r2SCAN with HSE06 band edges predicts that Zr on Y's site in Y(BH4)3 [Fm-3c] (remark: further charges may be stable) has a zero phonon line (hole capture at charge 0) of 4.16 eV, a relaxation energy (hole capture at charge 0) of 0.64 eV, a mean phonon energy (hole capture at charge 0) of 131 meV, a lower bound on the Huang Rhys factor (hole capture at charge 0) of 4.9, a classical barrier to nonradiative capture (hole capture at charge 0) of 4.83 eV and an emission peak if radiative (hole capture at charge 0) of 3.52 eV.
HSE gives a W-on-Al substitution (W_Al) in wurtzite aluminum nitride (remark: further charges may be stable) a zero phonon line (electron capture at charge +2) of 3.42 eV, a relaxation energy (electron capture at charge +2) of 0.81 eV, a mean phonon energy (electron capture at charge +2) of 98 meV, a lower bound on the Huang Rhys factor (electron capture at charge +2) of 8.3, a classical barrier to nonradiative capture (electron capture at charge +2) of 2.09 eV and an emission peak if radiative (electron capture at charge +2) of 2.61 eV.
r2SCAN with HSE06 band edges gives Br on S's site in Li4P2S6 [P-3m1] (site 6i at 0.23 0.77 0.24) a zero phonon line (hole capture at charge 0) of 1.93 eV, a relaxation energy (hole capture at charge 0) of 0.92 eV, a mean phonon energy (hole capture at charge 0) of 30 meV, a lower bound on the Huang Rhys factor (hole capture at charge 0) of 30.6, a classical barrier to nonradiative capture (hole capture at charge 0) of 0.28 eV and an emission peak if radiative (hole capture at charge 0) of 1.01 eV.
r2SCAN with HSE06 band edges predicts that a Li-on-K antisite (Li_K) in K₂LiGaF₆ (potassium lithium gallium fluoride) [Fm-3m] has a zero phonon line (electron capture at charge +1) of 7.28 eV, a relaxation energy (electron capture at charge +1) of 3.72 eV, a mean phonon energy (electron capture at charge +1) of 39 meV, a lower bound on the Huang Rhys factor (electron capture at charge +1) of 95.9, a classical barrier to nonradiative capture (electron capture at charge +1) of 0.85 eV and an emission peak if radiative (electron capture at charge +1) of 3.56 eV.
r2SCAN with HSE06 band edges predicts that a Mg-on-Al antisite (Mg_Al) in MgAl₂TiO₆ (magnesium aluminum titanium oxide) [R3] (3a position with (x, y, z) = (0, 0, 0.71)) (remark: further charges may be stable) has a zero phonon line (electron capture at charge 0) of 3.99 eV, a relaxation energy (electron capture at charge 0) of 1.21 eV, a mean phonon energy (electron capture at charge 0) of 66 meV, a lower bound on the Huang Rhys factor (electron capture at charge 0) of 18.3, a classical barrier to nonradiative capture (electron capture at charge 0) of 1.58 eV and an emission peak if radiative (electron capture at charge 0) of 2.77 eV.
r2SCAN with HSE06 band edges predicts that N on O's site in Au2O3 [Fdd2] (site 16b at 0.02 0.33 0.13) has a zero phonon line (hole capture at charge -1) of 1.94 eV, a relaxation energy (hole capture at charge -1) of 0.31 eV, a mean phonon energy (hole capture at charge -1) of 47 meV and an emission peak if radiative (hole capture at charge -1) of 1.62 eV.
r2SCAN with HSE06 band edges gives a vacancy on the Ge sublattice (V_Ge) in Ge₂In₆O₉Pt [Fm-3m] (remark: further charges may be stable) a zero phonon line (electron capture at charge -3) of 1.52 eV, a relaxation energy (electron capture at charge -3) of 0.97 eV, a mean phonon energy (electron capture at charge -3) of 52 meV, a lower bound on the Huang Rhys factor (electron capture at charge -3) of 18.7 and a classical barrier to nonradiative capture (electron capture at charge -3) of 0.08 eV.
r2SCAN with HSE06 band edges predicts that interstitial As in chalcopyrite BeSiAs2 [I-42d] (remark: further charges may be stable) has a zero phonon line (hole capture at charge -1) of 0.89 eV, a relaxation energy (hole capture at charge -1) of 0.16 eV, a mean phonon energy (hole capture at charge -1) of 40 meV, a lower bound on the Huang Rhys factor (hole capture at charge -1) of 4.1, a classical barrier to nonradiative capture (hole capture at charge -1) of 0.79 eV and an emission peak if radiative (hole capture at charge -1) of 0.72 eV.
r2SCAN+rVV10 with HSE06 band edges gives a Sb-on-S antisite (Sb_S) in La₃S₆Sb [Cmc2₁] (Wyck. 8b, frac. coords. 0.16 0.24 0.78) (remark: further charges may be stable) a zero phonon line (hole capture at charge -1) of 1.00 eV, a relaxation energy (hole capture at charge -1) of 0.48 eV, a mean phonon energy (hole capture at charge -1) of 20 meV, a classical barrier to nonradiative capture (hole capture at charge -1) of 0.14 eV, an emission peak if radiative (hole capture at charge -1) of 0.52 eV and an emission width at 300 K (hole capture at charge -1) of 0.38 eV.
r2SCAN with HSE06 band edges gives Li on Hg's site in Na2HgO2 [I4/mmm] (remark: further charges may be stable) a zero phonon line (electron capture at charge 0) of 1.16 eV, a relaxation energy (electron capture at charge 0) of 0.61 eV, a mean phonon energy (electron capture at charge 0) of 40 meV, a lower bound on the Huang Rhys factor (electron capture at charge 0) of 15.1, a classical barrier to nonradiative capture (electron capture at charge 0) of 0.13 eV and an emission peak if radiative (electron capture at charge 0) of 0.55 eV.
r2SCAN+rVV10 with HSE06 band edges gives a F-on-Se substitution (F_Se) in MoSeS (molybdenum sulfide selenide) [P-3m1] a zero phonon line (electron capture at charge +1) of 0.81 eV, a relaxation energy (electron capture at charge +1) of 0.30 eV, a mean phonon energy (electron capture at charge +1) of 25 meV, a lower bound on the Huang Rhys factor (electron capture at charge +1) of 11.7, a classical barrier to nonradiative capture (electron capture at charge +1) of 0.22 eV and an emission peak if radiative (electron capture at charge +1) of 0.51 eV.
r2SCAN with HSE06 band edges predicts that a Cr-on-Mo substitution (Cr_Mo) in AgMoO₆P [P2₁/c] (reduced coordinates (0.14, 0.1, 0.89), position 4e) (remark: further charges may be stable) has a zero phonon line (electron capture at charge 0) of 1.69 eV, a relaxation energy (electron capture at charge 0) of 0.72 eV, a mean phonon energy (electron capture at charge 0) of 79 meV, a classical barrier to nonradiative capture (electron capture at charge 0) of 0.32 eV, an emission peak if radiative (electron capture at charge 0) of 0.96 eV and an emission width at 300 K (electron capture at charge 0) of 0.59 eV.